Within DFT-r2SCAN, triclinic Ba₂WN₃ in P1̄ (T = 600 K) is found to have a lattice contribution to the thermal conductivity parallel to a of 1.2 W/m-K, a κph ∥ b of 1.3 W/m-K and a lattice thermal conductivity κl in the c direction of 1.5 W/m-K. Within DFT-r2SCAN, a self-trapped electron polaron in CrVO4-type InPO₄ in Cmcm (remark: no self-trapped carrier was found) is found to have a trapping energy E_trap of 0.00 eV.